Q: What does r2SCAN+rVV10 shifted to the HSE06 gap give for the cesium osmium oxide Cs2OsO3 (P6_3/mmc)?
A: The refractive index n (λ → ∞) is 1.77, the ε_∞ is 3.13, the refractive index at 589 nm is 1.81, the Δn(λ → ∞) is 0.065, the birefringence (λ = 589 nm) is 0.063 and the Abbe number is 23.

Q: What does r2SCAN+rVV10 shifted to the HSE06 gap give for the potassium phosphide K2P (R-3m)?
A: The refractive index n (λ → ∞) is 2.48, the ε_∞ is 6.15, the refractive index at 589 nm is 2.71, the Δn(λ → ∞) is 0.280, the birefringence (λ = 589 nm) is 1.424 and the energy at which direct absorption first reaches 1 per micrometre is 0.88 eV.

Task: estimate the r2SCAN+U shifted to the HSE06 gap result for the calcium magnesium cobalt oxide CaMg14CoO16 (Pmmm).
Answer: refractive index n (λ → ∞) 1.72, ε_∞ 2.96, refractive index at 589 nm 1.74, Δn(λ → ∞) 0.014, birefringence (λ = 589 nm) 0.016 and Abbe number 60

Q: What does r2SCAN+rVV10 shifted to the HSE06 gap give for C8H12O2 (P2_1/c)?
A: The refractive index n (λ → ∞) is 1.63, the ε_∞ is 2.64, the refractive index at 589 nm is 1.64, the Δn(λ → ∞) is 0.026, the birefringence (λ = 589 nm) is 0.027 and the Abbe number is 76.

Q: What does r2SCAN+rVV10 shifted to the HSE06 gap give for InSb2S4Cl (C2/m)?
A: The refractive index n (λ → ∞) is 2.97, the ε_∞ is 8.85, the refractive index at 589 nm is 3.44, the Δn(λ → ∞) is 0.481, the birefringence (λ = 589 nm) is 0.745 and the energy at which direct absorption first reaches 1 per micrometre is 2.28 eV.

Task: estimate the r2SCAN+rVV10 shifted to the HSE06 gap result for the potassium sodium tin phosphide K3Na2SnP3 (Cmce).
Answer: refractive index n (λ → ∞) 2.48, ε_∞ 6.15, refractive index at 589 nm 2.95, Δn(λ → ∞) 0.090, birefringence (λ = 589 nm) 0.114 and energy at which direct absorption first reaches 1 per micrometre 1.95 eV

Task: estimate the r2SCAN shifted to the HSE06 gap result for Sr2PtNpO6 (C2/m).
Answer: refractive index n (λ → ∞) 2.26, ε_∞ 5.12, refractive index at 589 nm 2.43, Δn(λ → ∞) 0.208, birefringence (λ = 589 nm) 0.357 and energy at which direct absorption first reaches 1 per micrometre 2.63 eV

Q: What does r2SCAN shifted to the HSE06 gap+SOC give for the potassium lead iodide K2PbI4 (Cmmm)?
A: The refractive index n (λ → ∞) is 1.99, the ε_∞ is 3.98, the refractive index at 589 nm is 2.13, the Δn(λ → ∞) is 0.068, the birefringence (λ = 589 nm) is 0.109 and the Abbe number is 8.4.

Task: estimate the r2SCAN+rVV10 shifted to the HSE06 gap result for the cesium thallium chloride Cs2TlCl5 (Pnma).
Answer: refractive index n (λ → ∞) 1.82, ε_∞ 3.32, refractive index at 589 nm 1.89, Δn(λ → ∞) 0.016, birefringence (λ = 589 nm) 0.017 and Abbe number 15

Q: What does r2SCAN shifted to the HSE06 gap give for Rb3B6O10Cl (R3m)?
A: The refractive index n (λ → ∞) is 1.58, the ε_∞ is 2.49, the refractive index at 589 nm is 1.59, the Δn(λ → ∞) is 0.037, the birefringence (λ = 589 nm) is 0.038 and the Abbe number is 72.

Task: estimate the r2SCAN shifted to the HSE06 gap result for the barium magnesium osmium hydride BaMg2OsH8 (P4_2/mmc).
Answer: refractive index n (λ → ∞) 2.04, ε_∞ 4.16, refractive index at 589 nm 2.09, Δn(λ → ∞) 0.047, birefringence (λ = 589 nm) 0.058 and Abbe number 26

Q: What does r2SCAN shifted to the HSE06 gap give for Zn2(O2)(SeO4)2 (P21/c)?
A: The refractive index n (λ → ∞) is 1.66, the ε_∞ is 2.74, the refractive index at 589 nm is 1.68, the Δn(λ → ∞) is 0.061, the birefringence (λ = 589 nm) is 0.064 and the Abbe number is 46.